| compound | space group | theory | result |
|---|---|---|---|
| SrBaPCl | P3m1 | PET-OMAD-S+D3(BJ) (machine-learned potential) | unit-cell volume 134.5 Å³; number of formula units Z 1; volume per atom 33.62 Å³ |
| cubic ruthenium monosilicide | F-43m | revPBE | unit-cell volume 152.8 Å³; number of formula units Z 4 |
| orthorhombic FrNdMgPo3 | Cmcm | r2SCAN+rVV10 | unit-cell volume (24 atoms) 997.2 Å³ |
| MnFe2Pb3 | Cmmm | HSE06 | unit-cell volume 268.2 Å³; number of formula units Z 2 |